Simulation summary

V5W5Mo2 in C2/m; r²SCAN; mean Bader charge (V): 0.70 e; mean Bader charge (W): -0.60 e; mean Bader charge (Mo): -0.25 e
KFeInH6 in P312; r²SCAN; mean Bader charge (K): 0.83 e; mean Bader charge (Fe): 0.44 e; mean Bader charge (In): 1.19 e; mean Bader charge (H): -0.41 e
SrLaNi10 in Pmmm; r²SCAN; mean Bader charge (Sr): 1.29 e; mean Bader charge (La): 1.44 e; mean Bader charge (Ni): -0.27 e
Tl3YSb2Te6 in C2/m; r2SCAN+rVV10; mean Bader charge (Tl): 0.45 e; mean Bader charge (Y): 1.83 e; mean Bader charge (Sb): 0.69 e; mean Bader charge (Te): -0.76 e
Y3Zn2In9 in Immm; r²SCAN; mean Bader charge (Y): 1.52 e; mean Bader charge (Zn): -0.31 e; mean Bader charge (In): -0.44 e
CdB5O7F3 in Cmc2_1; r²SCAN; mean Bader charge (Cd): 1.55 e; mean Bader charge (B): 2.45 e; mean Bader charge (O): -1.61 e; mean Bader charge (F): -0.85 e
Mo2CrIr5 in Amm2; r²SCAN; mean Bader charge (Mo): 0.95 e; mean Bader charge (Cr): 1.02 e; mean Bader charge (Ir): -0.58 e
TlInSn2Br6 in R3; r2SCAN+rVV10; mean Bader charge (Tl): 0.71 e; mean Bader charge (In): 0.74 e; mean Bader charge (Sn): 1.16 e; mean Bader charge (Br): -0.63 e
Sc2IrAuGa4 in Amm2; r²SCAN; mean Bader charge (Sc): 1.60 e; mean Bader charge (Ir): -1.74 e; mean Bader charge (Au): -1.53 e; mean Bader charge (Ga): 0.02 e
Y2Ag2Sn in P4/mbm; r²SCAN; mean Bader charge (Y): 1.66 e; mean Bader charge (Ag): -1.25 e; mean Bader charge (Sn): -0.83 e
MnAu4Bi in P4/mmm; r²SCAN; mean Bader charge (Mn): 1.08 e; mean Bader charge (Au): -0.41 e; mean Bader charge (Bi): 0.57 e
ScMgCu2Ga2 in P-3m1; r²SCAN; mean Bader charge (Sc): 1.51 e; mean Bader charge (Mg): 1.58 e; mean Bader charge (Cu): -0.83 e; mean Bader charge (Ga): -0.71 e